| formula | space group | system | functional | result |
|---|---|---|---|---|
| strontium bismuth scandium oxide (Sr<sub>2</sub>BiScO<sub>6</sub>) | P2<sub>1</sub>/c | mobile holes (h⁺) | r2SCAN+SOC | thermopower at 300 K for a doping level of 1e+18 cm⁻³ 781 uV/K; thermopower at 300 K for a doping level of 1e+19 cm⁻³ 582 uV/K; thermopower at 300 K for a doping level of 1e+20 cm⁻³ 385 uV/K; thermopower at 300 K for a doping level of 1e+21 cm⁻³ 192 uV/K |
| zirconium platinum copper silicide (Zr<sub>2</sub>Pt<sub>3</sub>CuSi<sub>4</sub>) | P-4m2 | - | DFT-r2SCAN | Bader partial charge averaged over Zr sites 1.74 e; Bader partial charge averaged over Pt sites -2.18 e; Bader partial charge averaged over Cu sites -0.11 e; Bader partial charge averaged over Si sites 0.79 e |